DFT results

PET-OMAD-S (machine-learned potential) run on Ti2CN [No. 12] finished: conventional cell volume (Z = 4) = 153.0 Å³
PET-MAD-S 1.6 (machine-learned potential) run on TiTaRu2 [No. 123] finished: conventional cell volume = 61.03 Å³, number of atoms in the cell = 4
BLYP run on Ba2ZnSi2O7 [No. 15] finished: conventional cell volume (48 atoms) = 761.8 Å³
LDA run on VAgGa [No. 129] finished: conventional cell volume = 85.98 Å³, number of atoms in the cell = 6, volume per atom = 14.33 Å³